Simulation summary

DFT-r2SCAN predicts that AgTeO4 (P21/c) has a Curie–Weiss temperature of -109 K.

r2SCAN+U gives NiInTeO6 (P42nm) a Curie–Weiss temperature of -28 K.

r2SCAN+U+rVV10 gives TlCrSn<sub>2</sub>Cl<sub>8</sub> (P-1, no. 2) (remark: Some of its fitted couplings may be false, so none of these values can be relied on) a Curie–Weiss temperature of 1.6 K.

DFT-r2SCAN predicts that NaGdCr<sub>2</sub>O<sub>8</sub> (I-4m2, no. 119) has a Curie–Weiss temperature of -0.12 K.